Formula	Space group	Theory	Adsorption energy of whole H2S in r2SCAN [eV]
MnPd₅Cd₄(1 0 5)	P4/mmm, No. 123	DFT (r2SCAN)	-0.42